Simulation summary

Task: estimate the r²SCAN result for Ga3NbRu4 [Pmmm].
Answer: imaginary part of the interband dielectric function at 0.5 eV 33, imaginary part of the interband dielectric function at 0.75 eV 18, imaginary part of the interband dielectric function at 1 eV 14, imaginary part of the interband dielectric function at 1.25 eV 15, imaginary part of the interband dielectric function at 1.5 eV 16 and imaginary part of the interband dielectric function at 2 eV 21

Task: estimate the r²SCAN result for Fe4Pd3Rh2 [P-3m1].
Answer: D(EF) 0.73 per eV per atom

Task: estimate the r2SCAN shifted to the HSE06 gap + SOC result for barium monotelluride (BaTe) [P63/mmc].
Answer: n⊥c (λ = 589 nm) 2.51 and index of refraction along c at a wavelength of 589 nm 2.54
As measured, BaTe (cubic, Fm-3m) has a refractive index of 2.44 (at 589 nm, 298 K).

Task: estimate the r2SCAN+U+rVV10 result for nickel(II) perrhenate (NiRe2O8) [C2/m].
Answer: hole effective mass at 17 degrees from the crystallographic a direction 2.9 m₀, hole effective mass along [010] 3.1 m₀ and hole effective mass at 17° from the normal to the ab plane 3.5 m₀